Simulation summary

compound, symmetry, functional, result
Ba2Ag3Zn2, C2/m, r2SCAN, average Bader charge of Ba 1.18 e; average Bader charge of Ag -0.60 e; average Bader charge of Zn -0.28 e
Rb3Rh2IrSe6, C2/m, r2SCAN, average Bader charge of Rb 0.77 e; average Bader charge of Rh 0.35 e; average Bader charge of Ir 0.27 e; average Bader charge of Se -0.54 e
CuIrS₂, C2/m, r2SCAN, average Bader charge of Cu 0.52 e; average Bader charge of Ir 0.56 e; average Bader charge of S -0.54 e
In₃LaMgNi, Pmma, r2SCAN, average Bader charge of La 1.33 e; average Bader charge of Mg 1.51 e; average Bader charge of Ni -1.12 e; average Bader charge of In -0.57 e
In₄MgSe₈Sn, R3m, r2SCAN+rVV10, average Bader charge of Mg 1.65 e; average Bader charge of In 1.22 e; average Bader charge of Sn 1.03 e; average Bader charge of Se -0.95 e
BaK₄S₈V₂, Ibam, r2SCAN+rVV10, average Bader charge of K 0.84 e; average Bader charge of Ba 1.49 e; average Bader charge of V 1.60 e; average Bader charge of S -1.01 e
O₈RbUV₂, P3̄m1, r2SCAN+U, average Bader charge of Rb 0.91 e; average Bader charge of U 2.97 e; average Bader charge of V 2.29 e; average Bader charge of O -1.06 e
AlAu₄CuZn₂, R3̄m, r2SCAN, average Bader charge of Cu 0.34 e; average Bader charge of Au -0.88 e; average Bader charge of Zn 0.64 e; average Bader charge of Al 1.93 e
Cs₃Sb₂Tl, Ibam, r2SCAN+rVV10, average Bader charge of Cs 0.69 e; average Bader charge of Tl 0.06 e; average Bader charge of Sb -1.06 e
CuH₄O₄P₂, Pbca, r2SCAN+rVV10, average Bader charge of Cu 1.30 e; average Bader charge of H -0.56 e; average Bader charge of P 3.42 e; average Bader charge of O -1.47 e
BaO₈V₂Zr, P3̄m1, r2SCAN, average Bader charge of Ba 1.69 e; average Bader charge of Zr 2.75 e; average Bader charge of V 2.28 e; average Bader charge of O -1.12 e
Ru₅Ta₃, Pbam, r2SCAN, average Bader charge of Ta 1.38 e; average Bader charge of Ru -0.83 e
As₃Ca₂Pt₇Sc, I4̄m2, r2SCAN, average Bader charge of Ca 1.46 e; average Bader charge of Sc 1.75 e; average Bader charge of Pt -0.64 e; average Bader charge of As -0.06 e
ScNi6B4, I-42m, r2SCAN, average Bader charge of Sc 1.60 e; average Bader charge of Ni -0.04 e; average Bader charge of B -0.34 e
Ge₄Pt₂Y₃, C2/m, r2SCAN, average Bader charge of Y 1.80 e; average Bader charge of Pt -1.57 e; average Bader charge of Ge -0.57 e
AuGa₂Ni₂, P4/mbm, r2SCAN, average Bader charge of Ni -0.17 e; average Bader charge of Au -0.41 e; average Bader charge of Ga 0.38 e